Within HSE (32% exact exchange) with Kumagai-Oba charge correction, the C impurity in Al36Ga12N48 strained by −2% is found to have a (+/−) transition level depth of 1.23 eV and an effective correlation energy U_eff of -0.493 eV.
AlBeRh (No. 62) was studied in r²SCAN, where its volume equals 12.3 Å^3/atom.
Within r²SCAN, AgS2Sc (No. 166) is found to have an ion-clamped dielectric constant of 8.04.
Within r²SCAN, CeGaNi (No. 189) is found to have a bulk modulus B of 101 GPa.
FeNi (No. 62) was studied in GGA-PBE, where its formation energy from the elements equals -0.01 eV/atom.
Within r2SCAN+rVV10, BiLi3Te3 (No. 161) is found to have a formation energy from the elements of -0.77 eV/atom.
a Cd2SSe(100) slab (No. 31) (8.4 Å film) was studied in HSE06@PBE, where its surface ionisation energy equals 6.46 eV.
Within AM05, stishovite (O2Si) (No. 136) (-3.6% uniaxial strain along [110]) is found to have a directionally averaged hole effective mass (harmonic mean) of 1.138 m_e.
CuGd2Sb4 (No. 115) was studied in r2SCAN+rVV10, where its volume equals 25.3 Å^3/atom.
Be2EuSi2Sr (No. 164) was studied in r²SCAN, where its mass density equals 4.20 g/cm³, its cohesion energy equals 3.88 eV/atom and its density of states at the Fermi level equals 0.60 per eV per atom.
F6MnPdRb2 (No. 123) (transition: Néel) was studied in PBE force theorem, Monte Carlo, where its force-theorem Neel temperature equals 564 K.
Within HSE, CuGeInS4 (No. 82) is found to have a calculated band gap Eg of 2.32 eV.